First-principles data

With r²SCAN, we obtain for Gd5Fe2B6 (R-3m) a resistivity–mean free path product along the worst axis of 33.0 ×10⁻¹⁶ Ω m² and a spin polarisation of the current of 28 %.

With PBEsol, we obtain for Cu on the Ni site (CuNi) in YbNiSb half-Heusler (substituted fraction x = 1/8) a spin polarization near the Fermi level of -26.98 % and a largest atomic spin magnetic moment of 0.279 μB.

With r2SCAN with the coupling to phonons, we obtain for Ti5NbC5 (Cm) (spin-orbit: if heavy) a linear specific heat coefficient γel (r2SCAN, incl. any SOC correction) of 10.64 mJ/(mol K²).

With r²SCAN, we obtain for YScAu2 (P4/mmm) a nearest-neighbour bond length d(Sc–Au) of 2.91 angstrom and a nearest-neighbour bond length d(Y–Au) of 3.13 angstrom.

Calculations on LaB4C4 (P-6m2) (under biaxial strain of -1.2% in the (0001) plane) with r²SCAN yield an ε⊥ (normal to the (0001) plane) of 0.244 %.

With r²SCAN, we obtain for Co2NiIr (I-4m2) a number of 3d electrons per cobalt atom in filled states of 7.7, a cobalt 3d band centre (filled states only, Fermi level at zero) of -2.89 eV, a number of 3d electrons per nickel atom in filled states of 8.8, a nickel 3d band centre (filled states only, Fermi level at zero) of -2.17 eV, a number of 5d electrons per iridium atom in filled states of 8.1 and an iridium 5d band centre (filled states only, Fermi level at zero) of -3.54 eV.

With PET-OMAD-S+D3(BJ) (machine-learned potential), we obtain for Li2TlGaTe4 (I-4) (remark: without LO-TO splitting) a highest Γ-point phonon frequency of 394 cm-1.

With r2SCAN+U+rVV10, we obtain for RbTlFe2Cl8 (C2/m) an effective hole mass 10° away from the [101] direction of 3.4 m₀, a hole mass along the b-axis of 7.1 m₀ and an effective hole mass 7° away from the [10−1] direction of 14 m₀.

With r²SCAN, we obtain for CuFeCrS4 (P4122) a ratio of bulk to shear moduli (K/G) of 2.11, a longitudinal sound velocity vL of 5.98 km/s, a sound velocity vT (shear mode) of 3.23 km/s, an average acoustic velocity of 3.60 km/s, a T_Debye of 422 K and a minimum lattice thermal conductivity of 1.1 W m⁻¹ K⁻¹.

Calculations on AgCr3O9 (C2221) with r2SCAN+U yield a local magnetic moment on Ag of -0.11 μB.

Calculations on CuAl (Pnma) with r²SCAN yield a density of 5.67 g/cc, a crystal binding energy relative to isolated atoms of 3.95 eV/atom and a N(EF) of 0.205 per eV per atom. As measured, CuAl (body-centered orthorhombic) has a density of 5.13 g/cm³.

Calculations on ordered ScAs0.5Sb0.5 (P4/mmm) with r²SCAN yield a bulk modulus B of 79 GPa.

Calculations on IrAsP (P21) with HSE06 yield a calculated band gap of 1.21 eV.

Calculations on RbPdHBr6 (P-1) with r2SCAN+rVV10 yield a mean Bader charge on rubidium atoms of 0.87 e, a mean Bader charge on palladium atoms of 0.69 e, a mean Bader charge on hydrogen atoms of 0.28 e and a mean Bader charge on bromine atoms of -0.31 e.

Calculations on free holes in Ba3ZnPtO6 (R-3c) with r2SCAN + spin-orbit coupling yield a peak τ-scaled power factor σS²/τ at room temperature of 12 ×10¹⁰ W/(m K² s), a peak τ-scaled power factor σS²/τ at 600 K of 12 ×10¹⁰ W/(m K² s) and a peak τ-scaled power factor σS²/τ at 900 K of 11 ×10¹⁰ W/(m K² s).

With r2SCAN+D3(BJ)-ATM, we obtain for Pt substituting for Ta in Ba2LaTaO6 (R-3) (1 in 4) a substitutional energy of 9.70 eV.